DFT results

formula & space group & theory & unit cell volume (Z = 1) [Å³] \\
\hline
Tb3AlC & Pm-3m & r2SCAN & 118.0 \\